Computed values

Calculations on Na2HfGeTe4 in P2/m, No. 10 with r2SCAN+rVV10 yield a ΔE(VB1–VB2) of 0.37 eV.